First-principles data

According to rVV10, As3 Sn4 (R-3m, #166) has a volume of the unit cell (hexagonal axes) of 569.7 Å³ and a number of formula units Z of 3.
According to PET-OMat-S (machine-learned potential), Mg2ZnSi (Amm2) has a volume of the unit cell (8 atoms) of 152.9 Å³ and a volume per atom of 19.11 Å³.
According to r²SCAN, F4 K3 Tl1 (R3m, #160) has a volume of the unit cell (hexagonal axes, 24 atoms) of 472.8 Å³ and a volume per atom of 19.70 Å³.
According to r²SCAN+U, Ba2 Fe2 O5 (Cccm, #66) has a volume of the unit cell (Z = 8) of 1061 Å³.
According to HSE, La5NiI5 (C2/m) has a volume of the unit cell of 1553 Å³ and a number of atoms in the cell of 44.
At the r²SCAN level, La3 Pt1 Sn3 (C2/m, #12) shows a volume of the unit cell of 807.8 Å³, a number of formula units Z of 4 and a volume per atom of 28.85 Å³.
According to PET-OMat-S (machine-learned potential), cristobalite-type GeO<sub>2</sub> (P4<sub>1</sub>2<sub>1</sub>2, #92) has a volume of the unit cell (12 atoms) of 188.9 Å³ and a volume per atom of 15.74 Å³.
At the PET-OMat-S (machine-learned potential) level, Ga5 In2 P3 Sb4 (R3m, #160) shows a volume of the unit cell (hexagonal axes, Z = 3) of 1159 Å³.
According to r²SCAN, Ba2 Lu1 O5 (P2, #3) has a volume of the unit cell of 549.4 Å³ and a number of formula units Z of 4.
At the r²SCAN level, Li3 N15 Na2 (C2/m, #12) shows a volume of the unit cell (40 atoms) of 483.6 Å³ and a volume per atom of 12.09 Å³.
At the GGA-PBEsol level, Pb4 S3 Se1 (R-3m, #166) shows a volume of the unit cell (hexagonal axes, 24 atoms) of 630.7 Å³.
At the r²SCAN level, Ba1 Ga2 Ir1 Rh1 (I-4m2, #119) shows a volume of the unit cell of 206.2 Å³ and a number of formula units Z of 2.
At the GGA-PBEsol level, Al5 Ga1 N5 P1 (R3, #146) shows a volume of the unit cell (hexagonal axes) of 430.3 Å³ and a number of atoms in the cell of 36.
According to vdW-DF3-opt1, Ga2 S1 Se2 (Imm2, #44) has a volume of the unit cell of 234.2 Å³ and a number of atoms in the cell of 10.
According to GGA-PBEsol, Mg1 Pt1 (R-3m, #166) has a volume of the unit cell (hexagonal axes) of 95.23 Å³ and a number of atoms in the cell of 6.
According to PET-MAD-S 1.6+D3(BJ) (machine-learned potential), Ga1 In3 S2 Se2 (P3m1, #156) has a volume of the unit cell of 212.0 Å³, a number of formula units Z of 1 and a volume per atom of 26.50 Å³.
At the HSE06+D3 level, As1 In3 S1 Se2 (Amm2, #38) shows a volume of the unit cell (14 atoms) of 392.6 Å³.
At the PET-OMAD-S+D3(BJ) (machine-learned potential) level, RbKTeBr4I2 (Cm) shows a volume of the unit cell of 606.8 Å³ and a number of atoms in the cell of 18.
According to r²SCAN+rVV10, C<sub>3</sub>H<sub>6</sub>N<sub>4</sub>O<sub>5</sub> (P2<sub>1</sub>/c, #14) has a volume of the unit cell of 629.3 Å³ and a number of atoms in the cell of 72.
According to r²SCAN, CePd4Al4 (P4/nmm) has a volume of the unit cell of 306.7 Å³ and a number of formula units Z of 2.
According to HSE, Al3 Ga1 P4 (Amm2, #38) has a volume of the unit cell of 327.0 Å³ and a number of atoms in the cell of 16.
At the PET-MAD-S 1.6 (machine-learned potential) level, Al1 Ca1 Ge1 Pd1 (R3m, #160) shows a volume of the unit cell (hexagonal axes) of 249.1 Å³, a number of formula units Z of 3 and a volume per atom of 20.76 Å³.
According to PET-OMat-S (machine-learned potential), Ge1 O4 Zr1 (R-3m, #166) has a volume of the unit cell (hexagonal axes) of 938.7 Å³ and a number of atoms in the cell of 36.
At the r²SCAN+rVV10 level, K2NaInAs2 (Ibam) shows a volume of the unit cell (24 atoms) of 688.8 Å³.
At the r²SCAN, at 300 K with vibrations level, scheelite-type BaMoO<sub>4</sub> (I4<sub>1</sub>/a, #88) shows a volume of the unit cell of 407.5 Å³ and a number of formula units Z of 4.
At the PET-OMat-S (machine-learned potential) level, hcp Ti shows a volume of the unit cell of 34.66 Å³ and a number of atoms in the cell of 2.
At the PET-OMat-S (machine-learned potential) level, Ge3 Pd4 Si1 (Pm, #6) shows a volume of the unit cell of 129.9 Å³, a number of formula units Z of 1 and a volume per atom of 16.24 Å³.
According to r²SCAN, O3 Pb1 Pt1 (Cmcm, #63) has a volume of the unit cell of 262.6 Å³ and a number of atoms in the cell of 20.
According to r²SCAN, Hf2CoP (P21/m) has a volume of the unit cell of 127.9 Å³ and a number of atoms in the cell of 8.
At the DFT-LDA level, Ba2Sr2Pd (P4/mmm) (remark: doubtful: the cell isn't fully relaxed) shows a volume of the unit cell (5 atoms) of 193.2 Å³.
According to PET-OMAD-S (machine-learned potential), Al4 As3 Ga1 P2 (R3m, #160) has a volume of the unit cell (hexagonal axes, 30 atoms) of 655.0 Å³.
At the r²SCAN+D4 level, S2 Sb2 Te1 (Pnma, #62) shows a volume of the unit cell (20 atoms) of 594.8 Å³ and a volume per atom of 29.74 Å³.